Simulation summary

[r2SCAN] Co6FeGa3 [P21/m, no. 11]: elongation of the equilibrium shape = 1, flatness of the equilibrium shape = 1.027, mean surface energy of the equilibrium shape = 1.99 J/m², formation energy of a 5 nm particle = 0.037 eV per atom, sphericity of the equilibrium shape = 0.93
[r2SCAN] C5Hf5Nb [C2/m, no. 12]: elongation of the equilibrium shape = 1.07, flatness of the equilibrium shape = 1.06, share of the equilibrium shape on its main form of face = 35 %, mean surface energy of the equilibrium shape = 1.838 J/m², formation energy of a 5 nm particle = -0.693 eV per atom, sphericity of the equilibrium shape = 0.80
[r2SCAN+D4] Er2I2Sb [P-3m1, no. 164]: elongation of the equilibrium shape = 1, flatness of the equilibrium shape = 5.82, share of the equilibrium shape on its main form of face = 72 %, mean surface energy of the equilibrium shape = 0.19 J/m², formation energy of a 5 nm particle = -1.371 eV per atom